Simulation summary

Within PET-OMAD-S (machine-learned potential), Al2 Se3 (P6_1) is found to have a volume of the conventional unit cell of 726.2 Å³ and a number of atoms in the cell of 30. Sr24AlIr7O48 (P1) was studied in r2SCAN meta-GGA, where its unit cell volume equals 1126 Å³ and its number of formula units Z equals 1. Within r2SCAN meta-GGA, Ga4 Ti3 (Immm) is found to have a unit cell volume of 220.6 Å³ and a number of atoms in the cell of 14. Within r2SCAN meta-GGA, Cd1 O3 Zn2 (I-4m2) is found to have a unit cell volume (Z = 2) of 159.1 Å³. Within DFT (PBE), Cl1 Cu2 N1 (P-4m2) is found to have a unit-cell volume (Z = 1) of 60.38 Å³ and a volume per atom of 15.10 Å³. Within HSEsol, Cu1 In3 Sr1 (I4mm) is found to have a unit cell volume of 242.1 Å³ and a number of formula units Z of 2. Within r2SCAN meta-GGA, Ba1 Li7 Zn1 (P4/mmm) is found to have a cell volume V of 222.1 Å³ and a number of atoms in the cell of 9. Within r2SCAN meta-GGA, B4 Re1 Sc1 (Pbam) is found to have a volume of the unit cell of 231.6 Å³ and a number of atoms in the cell of 24. Within r2SCAN meta-GGA, La1 O24 Sr7 Ti2 V6 (P4mm) is found to have a conventional cell volume of 462.4 Å³, a number of atoms in the cell of 40 and a volume per atom of 11.56 Å³. Eu1 O1 (Fm-3m) was studied in BLYP, where its cell volume (8 atoms) equals 136.1 Å³. Within DFT-LDA, Li3 O4 Re1 (I-42m) is found to have a conventional cell volume (16 atoms) of 166.9 Å³. Within DFT (PBEsol), Cl6 Na3 Y1 (R-3) is found to have a volume of the conventional unit cell (hexagonal axes, 30 atoms) of 787.4 Å³. Cd2 F2 S1 (P-3m1) was studied in r²SCAN+rVV10, where its unit cell volume (5 atoms) equals 78.80 Å³. Co1 Mn1 Pd1 (I4mm) was studied in PET-OMat-S (machine-learned potential), where its conventional cell volume (Z = 2) equals 80.48 Å³. gamma-TiAl (P4/mmm) was studied in r2SCAN meta-GGA, where its volume of the unit cell equals 32.12 Å³ and its number of formula units Z equals 1. Within PET-OMat-S (machine-learned potential), Al2 As2 Ga3 P3 (R3m) is found to have a cell volume (hexagonal axes) of 658.6 Å³ and a number of formula units Z of 3. Within DFT (PBE), Ba1 Ca1 N2 Zn1 (Cmcm) is found to have a volume of the unit cell (20 atoms) of 396.6 Å³. Ge2 Nb1 O6 (P-31m) was studied in r2SCAN meta-GGA, where its unit cell volume equals 91.58 Å³ and its number of formula units Z equals 1. Ca5Ag2Bi5 (C2/m) was studied in r²SCAN+rVV10, where its unit-cell volume equals 699.8 Å³ and its number of atoms in the cell equals 24. PtZnAl2 (P-3m1) was studied in DFT (PBEsol), where its unit cell volume (4 atoms) equals 69.19 Å³. NiAgIn2 (Imm2) was studied in r2SCAN meta-GGA, where its volume of the unit cell equals 150.6 Å³ and its number of atoms in the cell equals 8. Ca2AgCuS2F2 (P-4m2) was studied in DFT (PBEsol), where its volume of the unit cell (8 atoms) equals 125.3 Å³. Within HSE06 hybrid DFT, Ba2ZnAsP (Ima2) is found to have a unit cell volume (Z = 4) of 594.1 Å³ and a volume per atom of 29.71 Å³. Within r²SCAN+rVV10, C4H4N2 (Pna21) is found to have a unit cell volume of 380.8 Å³, a number of formula units Z of 4 and a volume per atom of 9.520 Å³.